Calculated properties

* Sr2ZnGa3 (space group Pmm2): DFT (PBEsol) (remark: doubtful: it relaxed to a cell whose proportions differ from the given one's by over 8%) unit cell volume (Z = 1) 149.2 Å³
* Ta5Mo (space group P-1): HISS unit cell volume 106.0 Å³, number of atoms in the cell 6
* UFe4P12 (space group Im-3): DFT (r2SCAN) unit cell volume (34 atoms) 464.8 Å³
* Nb3MoS8 (space group R3m): rVV10 unit cell volume (hexagonal axes, Z = 3) 703.8 Å³
* Mg2SnSiAs4 (space group I-4): DFT (PBEsol) unit cell volume 406.2 Å³, number of formula units Z 2, volume per atom 25.39 Å³
* LaPtGe (space group P63/mmc): DFT (r2SCAN) unit cell volume 138.2 Å³, number of formula units Z 2
* CoSnGe (space group Pmc21): DFT (r2SCAN) unit cell volume (Z = 26) 1400 Å³
* GaGe2 (space group I41/amd): DFT (r2SCAN) unit cell volume (12 atoms) 277.4 Å³
* Sn3Pb3Si2 (space group P3m1): hybrid DFT (HSE06) unit cell volume (Z = 1) 264.2 Å³
* C14H14Fe2O8Se (space group P-1): r2SCAN+rVV10 unit cell volume (78 atoms) 826.0 Å³
* BaMnS2 (space group Pnma): DFT (r2SCAN) unit cell volume 407.0 Å³, number of atoms in the cell 16
* Tl2AlTeI3 (space group P21): r2SCAN+rVV10 unit cell volume (Z = 2) 547.1 Å³, volume per atom 39.08 Å³
* HfZrGeO6 (space group P3m1): DFT (r2SCAN) unit cell volume (9 atoms) 92.16 Å³
* Li4MnPu3Se8 (space group R-3m): DFT (r2SCAN) unit cell volume (hexagonal axes) 1111 Å³, number of atoms in the cell 48, volume per atom 23.14 Å³
* MgHgSi2Sb4 (space group I-4): PET-MAD-S 1.6 (machine-learned potential) unit cell volume 483.3 Å³, number of formula units Z 2
* Co2NiAl3 (space group P3m1): SevenNet-0 (machine-learned potential) unit cell volume (Z = 1) 81.31 Å³
* SrZrO2Te (space group P4mm): DFT (r2SCAN) unit cell volume 107.7 Å³, number of formula units Z 1
* Sr7MgRu8F48 (space group P1): DFT (r2SCAN) unit cell volume 849.3 Å³, number of formula units Z 1, volume per atom 13.27 Å³
* bismuthinite (Bi2S3) (space group Pnma): r2SCAN+D3(BJ) unit cell volume 500.1 Å³, number of atoms in the cell 20
* B2 BeNi: DFT (r2SCAN) unit cell volume (Z = 1) 17.38 Å³
* AlB2-type ThNi2: DFT (r2SCAN) unit cell volume (3 atoms) 54.34 Å³
* Bi23RuO37 (space group P1): DFT (r2SCAN) unit cell volume (Z = 1) 1031 Å³
* Mg2CdZnO4 (space group P4mm): rev-vdW-DF2 unit cell volume (8 atoms) 94.88 Å³, volume per atom 11.86 Å³
* Ga3AlBN5 (space group R3m): DFT (r2SCAN) unit cell volume (hexagonal axes) 304.6 Å³, number of formula units Z 3, volume per atom 10.15 Å³